First-principles data

Compound, Symmetry, Method, Unit-cell volume [Å³], Number of formula units Z
SrSnO3, Cmcm, PBEsol+D3, 264.8, 4